Simulation summary

r2SCAN meta-GGA predicts that EuSbO4 in P21/c has a G of 66.6 GPa, an elastic modulus (E) of 174 GPa, a lateral contraction ratio ν of 0.31, a mass per unit volume of 7.25 g/cm³, a modulus of hydrostatic compression of 150 GPa and a universal elastic anisotropy (AU) of 1.1.

r2SCAN meta-GGA predicts that PtZrSi2 in Cmcm has a Zr 4d partial density of states at the Fermi level per eV per Zr atom of 0.38, a Pt 5d partial density of states at the Fermi level per eV per Pt atom of 0.046 and a Si 3p partial density of states at the Fermi level per eV per Si atom of 0.054.

r2SCAN meta-GGA predicts that Ir6CrW in P4/mmm has a wavelength of the dip in reflectivity of 720 nm and a reflectivity at the bottom of the spectral dip of 59 %.

r2SCAN meta-GGA predicts that ZnIr2Sc in P4/mmm has a density of electronic states at εF of 0.30 per eV per atom.

r2SCAN meta-GGA predicts that NbLaO3 in P1 has a net magnetic moment μ of 0.00 μ_B/atom.

r2SCAN meta-GGA predicts that Mg2SbO2(AsO4) in Cmcm has a mean net atomic charge of Mg from Bader analysis of 1.77 e, a mean net atomic charge of Sb from Bader analysis of 1.95 e, a mean net atomic charge of As from Bader analysis of 2.89 e and a mean net atomic charge of O from Bader analysis of -1.40 e.

r2SCAN meta-GGA predicts that V4Ba12O19 in C2/m has a net magnetic moment μ of 0.11 μ_B/atom.

r2SCAN meta-GGA predicts that Zr3Hf2CaN6 in C2/m has an avg. Bader vol. (Ca) of 10.3 Å³, an avg. Bader vol. (Hf) of 11.2 Å³, an avg. Bader vol. (Zr) of 11.6 Å³ and an avg. Bader vol. (N) of 13.1 Å³.

r2SCAN+rVV10 predicts that a random substitutional alloy of As2S0.75Se2.25 in P21/c has an energy of mixing of 2.6 meV atom⁻¹, an interaction parameter of mixing Ω_mix of 0.023 eV per shared site, a mass per unit volume of 4.57 g/cm³ and a relative excess volume V^E/V_Vegard of 0.2 %.

r2SCAN meta-GGA predicts that CrNb4Si3 in I4/mcm has a Cr–Cr nearest-neighbor distance of 2.47 Å, a Si–Si nearest-neighbor distance of 2.47 Å, a minimum Cr–Si interatomic distance of 2.53 Å and a minimum Nb–Si interatomic distance of 2.63 Å.

r2SCAN meta-GGA predicts that Co21Sc2B6 in Fm-3m has a ħω_p of 2.87 eV, a root-mean-square Fermi velocity of 1.91 ×10⁵ m/s, an electrical resistivity times electron MFP of 15.2 ×10⁻¹⁶ Ω m² and a spin polarisation of the current of 56 %.

r2SCAN+rVV10 gives Au2ZnGeTe4 in I-42m a ħω_p of 1.20 eV, a root-mean-square Fermi velocity of 3.85 ×10⁵ m/s, an electrical resistivity times electron MFP of 136 ×10⁻¹⁶ Ω m², a plasma frequency along the direction where it is lowest of 1.09 eV, a largest principal plasma frequency of 1.25 eV and a ρ × λ (best axis) of 131 ×10⁻¹⁶ Ω m².